DFT results

VNbAu₂S₄ (P6̄m2) by r²SCAN → mean Bader basin volume V_Bader of Au 22.9 Å^3, mean Bader basin volume V_Bader of Nb 13.0 Å^3, mean Bader basin volume V_Bader of V 9.5 Å^3, mean Bader basin volume V_Bader of S 19.2 Å^3